DFT results

At the r2SCAN+rVV10 level, In2SnS5 [P-1, triclinic] shows a ΔEf of -0.60 eV atom⁻¹.
According to r2SCAN, Li7NbO6(11-23) surface [R3, rhombohedral] (Li termination above Li and Li, from the bulk band edges) has an E_vac − E_VBM of 4.89 eV.
According to HSE06, BaLaBi2S6(001) surface [P2_1/c, monoclinic] (Bi (out of BiS) termination above S, S (out of BiS), Ba, S, LaS, S, Bi, S, S, Bi, S, LaS, S, Ba and BiS, from the bulk band edges) has an E_vac − E_VBM of 4.10 eV.
At the r2SCAN+rVV10 level, glassy In0.84Zn0.16O1.42 (remark: a learned potential made the glass; this method failed its lab check; its conductivities tend to be low) shows an Allen–Feldman thermal conductivity κAF at room temperature of 0.791 W/(m K) and a coefficient of thermal diffusivity at room temperature of 0.318 mm²/s.
At the r2SCAN level, RbTl3O5(101) surface [Pnma, orthorhombic] shows a γ_surf of 0.53 J/m2.
At the r2SCAN level, La2Ni2GeSi [P-6m2] shows an Im ε_inter at ħω = 3 eV of 9.0 and an Im ε_inter at ħω = 5 eV of 7.3.
According to r2SCAN, rocksalt lead selenide [Fm-3m, cubic] has a thermal expansion contribution to the band gap temperature coefficient at room temperature of 0.21 meV/K, a lattice expansion contribution to the zero-point renormalization of the band gap of 13 meV and a thermal expansion contribution to the band gap renormalization at room temperature (including zero-point expansion) of 71 meV.
At the r2SCAN+U level, BiFe2OsO8 [Cmmm, orthorhombic] shows a DOS(EF) (with SOC) of 0.13 per eV per atom.
According to r2SCAN+rVV10, a film of rhombohedral Ti2O3(0001) on tetragonal CdZnTe2(100) [zincblende (110)] (remark: this method failed a lab check: work of separation) has an ideal work of separation (W_sep) of 1.08 J/m2.
According to HSE06, Tl2CuCdF6 [I4/mmm, tetragonal] has a max abs(m) in Cu atomic spheres of 0.83 μ_B.
According to r2SCAN, ScZr2Ag [Pmma, orthorhombic] has a B0 of 89 GPa.
According to r2SCAN+rVV10 with HSE06 band edges, an In2Se3-tet/SnSe heterobilayer (remark: this method failed a lab check: barrier for holes) has a valence band offset of the bottom layer with respect to the top layer of 0.802 eV.
According to r2SCAN+rVV10, Tl2SnAs2Se6 [P-3, trigonal] has a mean net atomic charge of Tl from Bader analysis of 0.59 e, a mean net atomic charge of Sn from Bader analysis of 1.35 e, a mean net atomic charge of As from Bader analysis of 0.50 e and a mean net atomic charge of Se from Bader analysis of -0.59 e.
According to r2SCAN, NbPd2Pt2 [C2/m, monoclinic] has a first-neighbor distance r(Nb–Pt) of 2.75 Å and a Pd–Pd nearest-neighbor distance of 2.76 Å.
According to r2SCAN and r2SCAN+rVV10, InSeF [C2/m, monoclinic] has a clamped-ion dielectric permittivity ε(∞) of 5.00, a lattice contribution to the permittivity ε_latt of 7.82, a RI of 2.24, an optical anisotropy Δn of 0.352, a reflectance in the transparent region below the gap of 0.146 and an electronic polarizability αe of 8.64 Å³ per formula unit.
At the r2SCAN level, Sc2Zr5In [Amm2, orthorhombic] shows a Sc 3d PDOS per atom integrated over occupied states of 1.8, an occupied Sc 3d band center relative to the Fermi level of -1.07 eV, a Zr 4d PDOS per atom integrated over occupied states of 3.1, an occupied Zr 4d band center relative to the Fermi level of -1.16 eV, an In 5s PDOS per atom integrated over occupied states of 1.2 and an occupied In 5s band center relative to the Fermi level of -5.95 eV.